r²SCAN gives V2Ni5Ru (Pbam, No. 55) a colour CIELAB (L*) of 86, a colour CIELAB (a*) of 1, a colour CIELAB (b*) of 0.00 and a colour CIELAB (C*) of 1.
r2SCAN+U gives Li2VBr2Cl2 (Cmmm, No. 65) a quadrupole coupling size (V) of 0.387 MHz, a highest NQR line (V) of 0.077 MHz, a field gradient Vzz (Br) of -3.81 ×10²¹ V/m², a field gradient's asymmetry (Br) of 0.24, a quadrupole coupling size (Br) of 28.4 MHz and a highest NQR line (Br) of 14.4 MHz.
r2SCAN+U predicts that LuPu2O4 (Fd-3m, No. 227) has a permittivity at 633 nm (ε1) of 3.5 and a permittivity at 633 nm (ε2) of 3.5.
r2SCAN with the coupling to phonons predicts that Mg2ZrN2 (P-3m1, No. 164) has a Sommerfeld coefficient γ in r2SCAN, with any correction for spin-orbit coupling of 3.63 mJ/(mol K²).
DD-RSH-CAM predicts that a silver interstitial defect in monoclinic hafnium oxide (remark: further charges may be stable) has a zero phonon line (electron capture at charge +2) of 4.73 eV, a relaxation energy (electron capture at charge +2) of 1.52 eV, an emission peak if radiative (electron capture at charge +2) of 3.21 eV and an emission width at 300 K (electron capture at charge +2) of 0.80 eV.
r²SCAN gives LaAu8Al2 (P-1, No. 2) a bulk modulus of 115 GPa.
r2SCAN with HSE06 band edges gives samarium incorporated on the palladium sublattice in MgPd2PtO6 (Cmmm, No. 65) (chemical potentials set by the host's decomposition products) a formation energy with Fermi level at valence band top (charge 0) of 2.31 eV and a formation energy with Fermi level at valence band top (charge -1) of 2.33 eV.
HSE06 gives CuCrZrS4 (Imma, No. 74) a theoretical least direct gap of 0.88 eV.
r²SCAN predicts that Hf2NiSb (P2_1/m, No. 11) has a states at the Fermi level of 0.68 per eV per atom.
r²SCAN predicts that Ti5CN4 (R-3m) has a wavelength (dip in reflectance) of 510 nm and a reflectance (dip in reflectance) of 24 %.
r2SCAN with HSE06 band edges predicts that a nitrogen self-interstitial in ordered Ga0.5Al0.5N (P3m1, No. 156) has a transition level above valence band (+2/+1) of 0.30 eV, a transition level below conduction band (+2/+1) of 3.92 eV, a transition level above valence band (0/-1) of 2.62 eV and a transition level below conduction band (0/-1) of 1.59 eV.
r²SCAN gives Li2AlH5 (P4/mmm, No. 123) a formation energy of -0.16 eV/atom.
PET-OMAD-S (machine-learned potential) predicts that LaPd2Si (R-3m) has a lowest optical phonon at the zone centre (negative if imaginary) of 73.14 cm⁻¹.
r²SCAN gives Pd6BiTe (P4/mmm) an interband ε2 (0.5 eV) of 78, an interband ε2 (0.75 eV) of 42, an interband ε2 (1 eV) of 29, an interband ε2 (1.25 eV) of 20, an interband ε2 (1.5 eV) of 27 and an interband ε2 (2 eV) of 29.
HSE06 predicts that Mg4NiPdAl2 (P-3m1, No. 164) (2/2 SL) has a theoretical band gap of 0.00 eV.
r2SCAN+rVV10+SOC gives chlorine incorporated on the tellurium sublattice in cobalt(II) telluride (P4/nmm, No. 129) (substituted fraction x = 1/16) a density of states within about 0.4 eV of the Fermi level of 0.862 states/eV per atom.
r²SCAN predicts that BaZn2(PO4)2 (R-3, No. 148) has a hole mass (in the ab plane) of 2.2 m_e and a hole mass (along c) of 9.9 m_e.
HSE06 gives Y3Co2Ga (P4/mmm, No. 123) (-0.75% biaxial strain parallel to (001)) a lowest optical phonon at the zone centre (negative if imaginary) of 85.64 cm⁻¹.
r2SCAN+rVV10 predicts that Cd2Ga2Se5 (R3m, No. 160) has a net magnetic moment of 0.00 μB/atom.
r2SCAN+rVV10 predicts that KPt2Se3 (R-3m, No. 166) has an energy above hull of 0.0 meV/atom, a cohesive energy of 4.26 eV/atom, a density of 7.41 g/cm³ and a formation energy with spin-orbit coupling of -0.693 eV/atom.
PBEsol predicts that ordered Mg0.5Cd0.25Zn0.25O (P-4m2, No. 115) (+2% biaxial strain parallel to (001)) has a volume of 12.9 Å³/atom.
r2SCAN+rVV10 predicts that LaGeO2(PO4) (P-1) has a density of 5.12 g/cm³, an energy above competing phases of 87 meV/atom and a cohesive energy of 6.00 eV/atom.
a fit to the RPA's screening (on r2SCAN's bands) predicts that KNbTe2 (R3m, No. 160) has an inverse range of the screening of 1.22 Å⁻¹.
r²SCAN gives the (01-1) surface of AgScCr2O8·2H2O (P-1) (ending in H over half a plane of Ag and OH) a tensile surface stress averaged over directions of -0.7 N/m.